compound, symmetry, method, result
TiZnH₆, #225, GGA-PBEsol, unit cell volume (Z = 4) 357.6 Å³
ZnSi₃, #187, HSE06, unit cell volume (Z = 1) 58.78 Å³
GaCo, #12, r²SCAN, unit cell volume (16 atoms) 191.2 Å³
PdTbP, #194, r²SCAN, unit cell volume 113.1 Å³; number of atoms in the cell 6
Al₉NbTaMo, #42, HSE06, unit cell volume (48 atoms) 739.1 Å³
Sn₄SrBa₃O₁₂, #25, MACE-MPA-0 (machine-learned potential), unit cell volume (20 atoms) 288.8 Å³; volume per atom 14.44 Å³
NiIr, #221, LDA, unit cell volume 23.90 Å³; number of formula units Z 1
La₈Te, #189, GGA-PBEsol, unit cell volume 304.2 Å³; number of atoms in the cell 9; volume per atom 33.80 Å³